Computed values

| Formula | Space group | Theory | Result |
|---|---|---|---|
| Al3Zn3Zr2 | Im-3m | r2SCAN | density 5.75 g cm⁻³; decomposition energy ΔEd (compound minus competing phases) -20 meV per atom; E_coh 3.81 eV/atom; DOS at EF 0.24 per eV per atom |
| ReTiSr2O6 | I4/m | r2SCAN+U | E_f -2.94 eV/atom |
| RbBi2ClF6 | P-3m1 | HSE06 | theoretical minimum direct energy gap 5.74 eV; density 6.22 g cm⁻³; decomposition energy ΔEd (compound minus competing phases) 45 meV per atom |
| Ca2Pt2Be | Immm | r2SCAN | ρ(300 K) 10.3 μΩ cm |
| Ba2BiF4 | R3m | r2SCAN+rVV10 | theoretical Eg 1.00 eV |
| Zr3YN5 | Cm | r2SCAN | mean atomic volume 13.9 Å3/atom |
| BeCaF4 | P6222 | PBE | density 2.34 g cm⁻³; decomposition energy ΔEd (compound minus competing phases) 25 meV per atom; E_coh 5.30 eV/atom |
| InTl2BSe6 | P1 | r2SCAN+rVV10 | density 6.19 g cm⁻³; decomposition energy ΔEd (compound minus competing phases) 59 meV per atom; E_coh 3.34 eV/atom |